DFT results

HSE06 hybrid DFT gives CuCd2BSe4 (I-4) a cell volume (Z = 2) of 357.4 Å³.
r2SCAN meta-GGA predicts that W₂Cr₅V (C2) has a cell volume (Z = 2) of 204.0 Å³.
DFT (PBEsol) predicts that BiSnCuCo (P3m1) has a cell volume (4 atoms) of 73.20 Å³.
r2SCAN+rVV10 gives Sn₂Ca₃S₇ (Ima2) a cell volume of 2529 Å³, a number of formula units Z of 8 and a volume per atom of 26.34 Å³.
DFT-LDA gives MoTiW₂S₈ (P3m1) a cell volume of 205.4 Å³ and a number of atoms in the cell of 12.
PET-OMat-S (machine-learned potential) predicts that ZnAgSc₂ (Cmcm) has a cell volume (Z = 4) of 313.5 Å³.
DFT-LDA predicts that HgKAs₃O₆ (R3) has a cell volume (hexagonal axes) of 606.9 Å³ and a number of formula units Z of 3.
r2SCAN meta-GGA predicts that Y2WN2 (P4/nmm) has a cell volume of 149.8 Å³ and a number of formula units Z of 2.
DFT-LDA predicts that HgTe (P3₂21) has a cell volume of 172.8 Å³ and a number of formula units Z of 3.
DFT-LDA predicts that Mo₄TiN₃ (I4/mmm) has a cell volume (Z = 2) of 175.5 Å³.
vdW-DF-cx gives EuKGeS₄ (P2₁) a cell volume of 352.2 Å³, a number of formula units Z of 2 and a volume per atom of 25.16 Å³.
rev-vdW-DF2 gives orthorhombic GeS a cell volume of 166.5 Å³ and a number of atoms in the cell of 8.